Al2NiRh in No. 123 | DFT (PBEsol) | Debye temperature from elastic wave velocities 495.3 K
TaTiSi2 in No. 166 | DFT (PBEsol) | Debye temperature from elastic wave velocities 339.7 K
wurtzite zinc monoxide, at 6 gigapascals | DFT (PBEsol) | Debye temperature from elastic wave velocities 360.1 K; vs measured: ZnO (wurtzite, P63mc) at ambient pressure: Debye temperature 416 K (extrapolated to 0 K)
CdSrSi in No. 187 | DFT (r2SCAN) | Debye temperature from elastic wave velocities 282.9 K
CuAu-I GaAlAs2 | PET-OMAD-S (machine-learned potential) | Debye temperature from elastic wave velocities 333.4 K
Ge5Si in No. 119 | DFT (PBEsol) | Debye temperature from elastic wave velocities 382.2 K
ScMg3B8 in No. 191 | PET-OMAD-S (machine-learned potential) | Debye temperature from elastic wave velocities 1052 K
MoGe in No. 187 | DFT (PBEsol) | Debye temperature from elastic wave velocities 438.3 K